Simulation summary

Within r2SCAN+rVV10, Pr4OsAg [F-43m] (remark: 4f moments left out) is found to have a total magnetic moment of 0.00 μB per formula unit.

Within r2SCAN meta-GGA, Li5AlF8 [P63mc] is found to have a total spin moment of 0.00 μB/formula unit.

Sc4TaN5 [C2/m] was studied in r2SCAN meta-GGA, where its magnetic moment equals 0.00 μB per formula unit.

Fe3NiSi [P213] was studied in r2SCAN meta-GGA, where its total magnetic moment equals 8.66 μB per formula unit.

Within r2SCAN+U+rVV10, Fe(HSO4)(SO4) [P1] is found to have a net moment per formula unit of 0.00 μB.

Within r2SCAN+SOC, CePtZn [Pnma] (remark: doubtful) is found to have a total magnetic moment of 0.53 μB/formula unit.

Within r2SCAN+rVV10, KSbS2 [C2/c] is found to have a net moment of 0.00 μB/formula unit.

Mo2SiO6 [C2/m] was studied in r2SCAN meta-GGA, where its magnetic moment equals 0.00 μB per formula unit.

Within r2SCAN meta-GGA, BaReN3 [C2/c] is found to have a magnetic moment of 0.00 μB per formula unit.

Within WC, Co4Pt [I4/m] is found to have a magnetic moment of 7.07 μB per formula unit.

Within PBE+U, LiEuSb [Pnma] is found to have a total magnetic moment of 7.00 μB per formula unit.

Zr2AsSe [R3m] was studied in r2SCAN meta-GGA, where its magnetic moment equals 0.00 μB/formula unit.

Zr3Ni4Bi4 [P-43m] was studied in r2SCAN meta-GGA, where its magnetic moment equals 0.00 μB/formula unit.

SrRh6Si4 [P-6m2] was studied in r2SCAN meta-GGA, where its net magnetisation per formula unit equals 0.00 μB.

Zr3Ta3C [Fd-3m] was studied in r2SCAN meta-GGA, where its total spin moment equals 0.00 μB/formula unit.

Within r2SCAN meta-GGA, LiMoZn6 [Fm-3m] is found to have a net magnetisation per formula unit of 0.00 μB.

Within r2SCAN meta-GGA, HfZr3VO10 [R3m] (remark: another spin order may be lower) is found to have a magnetic moment of 1.00 μB/formula unit.

Within r2SCAN+U, Mg4FeO5 [P-1] is found to have a net magnetisation per formula unit of 0.00 μB.

CuZnCr4Se8 [F-43m] was studied in r2SCAN meta-GGA, where its total spin moment per formula unit equals 11.16 μB.

Within r2SCAN meta-GGA, PdTiMoO6 [C2/c] is found to have a total spin moment of 0.00 μB/formula unit.

Within r2SCAN+rVV10, LaBi3S6 [P21/m] is found to have a total spin moment of 0.00 μB/formula unit.

CoPd3 [P63/mmc] was studied in AM05+SOC, where its total spin moment per formula unit equals 3.13 μB.

Within r2SCAN meta-GGA, Ba3O2(PO4) [Cm] is found to have a net magnetisation per formula unit of 0.00 μB.

Within r2SCAN meta-GGA, Ag2RhF6 [P42/mnm] is found to have a total spin moment per formula unit of 1.00 μB.

Within optB86b-vdW, KHgSb [P63/mmc] is found to have a magnetic moment per formula unit of 0.00 μB.

Within r2SCAN meta-GGA, PdInIrO6 [P-31c] is found to have a net moment per formula unit of 0.00 μB.

MnFeGaS4 [I-4] was studied in HSE06 hybrid DFT, where its total magnetic moment equals 0.00 μB per formula unit.

Within HSE06 hybrid DFT, PrBi2O4Cl [P4/mmm] (remark: other calculations of this phase find no net moment) is found to have a total magnetic moment of 1.90 μB per formula unit.

LiHfPd [I4mm] was studied in r2SCAN meta-GGA, where its net magnetic moment equals 0.00 μB/formula unit.

Within RPBE, Fe2Co3ZnO8 [Imm2] (remark: another spin order may be lower) is found to have a total spin moment per formula unit of 4.99 μB.

RbCrSe2O8 [P-3] was studied in LC-ωPBE (remark: other calculations of this phase find no net moment), where its net magnetic moment equals 3.0 μB per formula unit.

UPtGa5 [P4/mmm] was studied in HSE06 hybrid DFT (remark: not the ground state; doubtful), where its magnetic moment equals 2.00 μB per formula unit.